tantalum niobium oxide TaNb2O6 (space group #136) by PBEsol+DMFT → electronic heat capacity coefficient γ 8.568 mJ/(mol K²)
hafnium arsenide Hf3As (space group #15) by r2SCAN → energy above hull 0.0 meV/atom, cohesive energy 6.21 eV/atom, states at Fermi level 0.50 per eV per atom, unenhanced Sommerfeld coefficient 4.72 mJ/(mol K²), density 12.71 g/cm³, formation energy with spin-orbit coupling -0.721 eV/atom
CaLa2GeO6 (space group R-3) by r2SCAN+rVV10, harmonic → ratio of the lowest phonon gap's upper edge to its lower (1 if there is no gap) by r2SCAN 1.13, zero-point energy by r2SCAN 60.2 meV per atom, vibrational entropy at 298 K by r2SCAN 219 J/(mol K)
lanthanum platinum copper germanide La3Pt2Cu2Ge4 (space group #71) by r2SCAN → energy above hull 95 meV/atom, cohesive energy 5.06 eV/atom, states at Fermi level 0.66 per eV per atom, unenhanced Sommerfeld coefficient 17.1 mJ/(mol K²), density 8.88 g/cm³, formation energy with spin-orbit coupling -0.829 eV/atom
scandium rhodium silicide Sc2RhSi (space group #38) by r2SCAN → energy above hull 118 meV/atom, cohesive energy 5.42 eV/atom, states at Fermi level 0.66 per eV per atom, unenhanced Sommerfeld coefficient 6.24 mJ/(mol K²), density 5.10 g/cm³
MnAuHg (space group I4mm) by r2SCAN, harmonic, at constant volume → harmonic heat capacity at 298 K by r2SCAN 73.2 J/(mol K)
scandium iron silicide ScFe4Si2 (space group #58) by r2SCAN → energy above hull 20 meV/atom, cohesive energy 4.96 eV/atom, states at Fermi level 0.49 per eV per atom, unenhanced Sommerfeld coefficient 8.12 mJ/(mol K²), density 5.84 g/cm³
RbK3(O2)3 (space group #167) by r2SCAN → energy above hull 41 meV/atom, cohesive energy 3.03 eV/atom, states at Fermi level 0.91 per eV per atom, unenhanced Sommerfeld coefficient 21.4 mJ/(mol K²), density 2.50 g/cm³
Sr4As2O (space group #139), element: O by r2SCAN, harmonic → ratio of the lowest phonon gap's upper edge to its lower (1 if there is no gap) by r2SCAN 1.44, zero-point energy by r2SCAN 25.9 meV per atom, vibrational entropy at 298 K by r2SCAN 283.5 J/(mol K), mean frequency of O's vibrations by r2SCAN 306 cm⁻¹, mean force constant of O by r2SCAN 108 N/m
barium gallium bismuth oxide Ba2GaBiO (space group #11) by r2SCAN+rVV10 → isochoric heat capacity (50 K) 61.0 J/(mol K), isochoric heat capacity (100 K) 92.0 J/(mol K), isochoric heat capacity (200 K) 111.5 J/(mol K), isochoric heat capacity (298 K) 118.0 J/(mol K), isochoric heat capacity (600 K) 123.0 J/(mol K), isochoric heat capacity (1000 K) 124.0 J/(mol K)
calcium palladium platinum boride CaPd2PtB (space group #123) by r2SCAN → energy above hull 66 meV/atom, cohesive energy 5.07 eV/atom, states at Fermi level 0.56 per eV per atom, unenhanced Sommerfeld coefficient 6.55 mJ/(mol K²), density 9.75 g/cm³, formation energy with spin-orbit coupling -0.628 eV/atom
Nb7Ga3 intermetallic (space group #12) by r2SCAN → energy above hull 75 meV/atom, cohesive energy 5.62 eV/atom, states at Fermi level 0.61 per eV per atom, unenhanced Sommerfeld coefficient 14.4 mJ/(mol K²), density 8.38 g/cm³
Mo2Sn3Ge (space group Fmm2) by PBEsol+DMFT → electronic heat capacity coefficient γ 6.966 mJ/(mol K²)
LaRh6Ge3Sb (space group #187) by r2SCAN → energy above hull 21 meV/atom, cohesive energy 5.35 eV/atom, states at Fermi level 0.40 per eV per atom, unenhanced Sommerfeld coefficient 10.4 mJ/(mol K²), density 10.04 g/cm³, formation energy with spin-orbit coupling -0.729 eV/atom
SrAg2P4O12 (space group #125) by r2SCAN → vibrational entropy (50 K) 44 J/(mol K), vibrational entropy (100 K) 124 J/(mol K), vibrational entropy (200 K) 264 J/(mol K), vibrational entropy (298 K) 378 J/(mol K), vibrational entropy (600 K) 635 J/(mol K), vibrational entropy (1000 K) 855 J/(mol K)
Ir5Ga intermetallic (space group #65) by r2SCAN → energy above hull 81 meV/atom, cohesive energy 6.48 eV/atom, states at Fermi level 0.84 per eV per atom, unenhanced Sommerfeld coefficient 11.82 mJ/(mol K²), density 20.05 g/cm³, formation energy with spin-orbit coupling -0.066 eV/atom
Ca4MgSe5 (space group R-3m) by r2SCAN+rVV10 → isochoric heat capacity (50 K) 71 J/(mol K), isochoric heat capacity (100 K) 165 J/(mol K), isochoric heat capacity (200 K) 223 J/(mol K), isochoric heat capacity (298 K) 237 J/(mol K), isochoric heat capacity (600 K) 246 J/(mol K), isochoric heat capacity (1000 K) 248 J/(mol K)
V3Br7Cl (space group #156) by r2SCAN+U+rVV10 → energy above hull 16 meV/atom, states at Fermi level 0.58 per eV per atom, unenhanced Sommerfeld coefficient 15.2 mJ/(mol K²), density 4.35 g/cm³
RuRh4Ni5 intermetallic (space group #156) by PBEsol+DMFT → electronic heat capacity coefficient γ 70.40 mJ/(mol K²)
Tm2Rh3In intermetallic (space group #164) by ab initio molecular dynamics (r2SCAN, at a learned potential's melting point) → heat of fusion by ab initio dynamics 166.8 kJ/mol, change of volume on melting 9.0 %, volume of the crystal at the calculated melting point, by ab initio dynamics 19.11 Å³ per atom, density of the melt at the calculated melting point, by ab initio dynamics 10.11 g/cm³, mean diffusion coefficient of the melt's atoms at the calculated melting point, by ab initio dynamics 1.0 10⁻⁵ cm²/s, density of states at the Fermi level of the melt at the calculated melting point, by ab initio dynamics 0.61 per eV and atom
palladium copper arsenide Pd4CuAs2 (space group #123) by r2SCAN → energy above hull 92 meV/atom, cohesive energy 3.95 eV/atom, states at Fermi level 0.77 per eV per atom, unenhanced Sommerfeld coefficient 12.67 mJ/(mol K²), density 9.79 g/cm³
magnesium cadmium oxide MgCdO2 (space group #122) by r2SCAN → lowest optical phonon at the zone centre (negative if imaginary) 101.9 cm⁻¹, mean linear thermal expansion coefficient at 300 K 3.207 10⁻⁶/K, mean Grüneisen parameter at 300 K 0.480, heat capacity at constant pressure at 300 K 78.44 J/(mol K), entropy at 298.15 K 86.60 J/(mol K)
Co5GaC2 (space group Immm), +1% biaxial strain in the (001) plane, other dimensions held by PBEsol+DMFT → electronic heat capacity coefficient γ 26.736 mJ/(mol K²)
Tm4RhIn intermetallic (space group #216) by r2SCAN → energy above hull 0.0 meV/atom, states at Fermi level 0.39 per eV per atom, unenhanced Sommerfeld coefficient 5.46 mJ/(mol K²), density 9.90 g/cm³
copper magnesium chromium selenide CuMgCr4Se8 (space group #216) by r2SCAN → energy above hull 16 meV/atom, cohesive energy 3.70 eV/atom, states at Fermi level 0.38 per eV per atom, unenhanced Sommerfeld coefficient 12.5 mJ/(mol K²), density 5.24 g/cm³
barium bismuth oxide Ba2Bi2O7 (space group #74) by r2SCAN → vibrational entropy (50 K) 31 J/(mol K), vibrational entropy (100 K) 91 J/(mol K), vibrational entropy (200 K) 201 J/(mol K), vibrational entropy (298 K) 286 J/(mol K), vibrational entropy (600 K) 460 J/(mol K), vibrational entropy (1000 K) 596 J/(mol K)
LaNi2Ga9 (space group P6/mmm) by r2SCAN → energy above hull 134 meV/atom, cohesive energy 3.54 eV/atom, states at Fermi level 0.53 per eV per atom, unenhanced Sommerfeld coefficient 15.0 mJ/(mol K²), density 7.09 g/cm³
Ni2TiAl (space group Fm-3m) by r2SCAN → energy above hull 0.0 meV/atom, cohesive energy 5.03 eV/atom, states at Fermi level 0.83 per eV per atom, unenhanced Sommerfeld coefficient 7.84 mJ/(mol K²), density 6.39 g/cm³ [measured: Sommerfeld coefficient = 13.368 mJ/(mol K²) (Heusler), density = 6.38 g/cm³ (DO3)]
Ti2PtAl3 intermetallic (space group #194) by PBEsol+DMFT → electronic heat capacity coefficient γ 22.416 mJ/(mol K²)
LaNi4Au intermetallic (space group #187) by r2SCAN → energy above hull 77 meV/atom, cohesive energy 4.59 eV/atom, states at Fermi level 0.77 per eV per atom, unenhanced Sommerfeld coefficient 10.98 mJ/(mol K²), density 10.16 g/cm³, formation energy with spin-orbit coupling -0.275 eV/atom
Zr2Fe2Al intermetallic (space group #12) by PBEsol+DMFT → electronic heat capacity coefficient γ 14.210 mJ/(mol K²)
hafnium telluride Hf3Te2 (space group #139) by r2SCAN+rVV10 → isochoric heat capacity (50 K) 54.0 J/(mol K), isochoric heat capacity (100 K) 97.0 J/(mol K), isochoric heat capacity (200 K) 116.5 J/(mol K), isochoric heat capacity (298 K) 121.0 J/(mol K), isochoric heat capacity (600 K) 124.0 J/(mol K), isochoric heat capacity (1000 K) 124.5 J/(mol K)